1. Zr<sub>2</sub>S<sub>3</sub>Se (C2/m, monoclinic): PET-OMat-S+D3(BJ) (machine-learned potential) shear modulus (Hill average) 19.40 GPa, Young's modulus (Hill average) 49.54 GPa, Poisson's ratio (Hill average) 0.277
2. FeCo<sub>5</sub>Ga<sub>6</sub> (Immm, orthorhombic): PET-OMat-S (machine-learned potential) shear modulus (Hill average) 75.63 GPa, Young's modulus (Hill average) 197.9 GPa, Poisson's ratio (Hill average) 0.309, longitudinal speed of sound in a polycrystal 5.548 km/s, transverse speed of sound in a polycrystal 2.918 km/s, elastic Debye temperature 424.6 K
3. Cd<sub>3</sub>HgSeS<sub>3</sub> (Amm2, orthorhombic): PBEsol shear modulus (Hill average) 16.38 GPa, Young's modulus (Hill average) 44.96 GPa, highest zone-centre vibration of the computed cell 285.4 cm⁻¹, energy of mixing from Cd3HgS4 and Cd3HgSe4 in the Amm2 structure 1.500 meV/atom, Poisson's ratio (Hill average) 0.372, longitudinal speed of sound in a polycrystal 3.745 km/s
4. TiPt<sub>6</sub>Si<sub>4</sub> (P-6m2, hexagonal): PET-OMat-S (machine-learned potential) shear modulus (Hill average) 44.39 GPa, Young's modulus (Hill average) 123.6 GPa, elastic constant C11 256.5 GPa, elastic constant C12 171.4 GPa, elastic constant C13 154.5 GPa, elastic constant C33 251.2 GPa
5. Ba2Ag2AsP (P-6m2): PET-MAD-S 1.6 (machine-learned potential) shear modulus (Hill average) 34.34 GPa, Young's modulus (Hill average) 84.59 GPa, elastic constant C11 112.4 GPa, elastic constant C12 33.81 GPa, elastic constant C13 27.02 GPa, elastic constant C33 80.24 GPa
6. In<sub>3</sub>P<sub>2</sub>Sb (I-4m2, tetragonal): PBEsol shear modulus (Hill average) 26.45 GPa, Young's modulus (Hill average) 68.66 GPa, elastic constant C11 97.93 GPa, elastic constant C12 27.91 GPa, elastic constant C13 44.57 GPa, elastic constant C33 79.52 GPa
7. FeSn<sub>4</sub> (I4/mmm, tetragonal): PET-OMat-S (machine-learned potential) shear modulus (Hill average) 34.58 GPa, Young's modulus (Hill average) 85.58 GPa, highest zone-centre vibration of the computed cell 199.1 cm⁻¹, Poisson's ratio (Hill average) 0.237, longitudinal speed of sound in a polycrystal 3.672 km/s, transverse speed of sound in a polycrystal 2.155 km/s
8. ZrGe2O6 (P-31m): PET-MAD-S 1.6 (machine-learned potential) shear modulus (Hill average) 119.1 GPa, Young's modulus (Hill average) 303.2 GPa, elastic constant C11 407.2 GPa, elastic constant C12 168.9 GPa, elastic constant C13 143.5 GPa, elastic constant C33 306.5 GPa
9. Bi<sub>4</sub>STe<sub>5</sub> (Cm, monoclinic): GFN1-xTB (tight binding) shear modulus (Hill average) 23.55 GPa, Young's modulus (Hill average) 62.44 GPa, Poisson's ratio (Hill average) 0.326
10. RbNaO (R-3m, rhombohedral): PET-OMat-S (machine-learned potential) shear modulus (Hill average) 8.03 GPa, Young's modulus (Hill average) 20.58 GPa, elastic constant C11 38.51 GPa, elastic constant C12 9.93 GPa, elastic constant C13 8.90 GPa, elastic constant C33 18.28 GPa
11. La3Ga2 (I4/mmm): MACE-MPA-0 (machine-learned potential) (remark: doubtful: it relaxed to a cell whose proportions differ from the given one's by over 8%) shear modulus (Hill average) 17.51 GPa, Young's modulus (Hill average) 46.23 GPa, elastic constant C11 55.81 GPa, elastic constant C12 35.56 GPa, elastic constant C13 36.28 GPa, elastic constant C33 57.78 GPa
12. B<sub>5</sub>P<sub>3</sub>As<sub>2</sub> (C2, monoclinic): GFN1-xTB (tight binding) shear modulus (Hill average) 132.5 GPa, Young's modulus (Hill average) 310.7 GPa, Poisson's ratio (Hill average) 0.173, Vickers hardness (empirical estimate) 20.00 GPa, longitudinal speed of sound in a polycrystal 9.176 km/s, transverse speed of sound in a polycrystal 5.772 km/s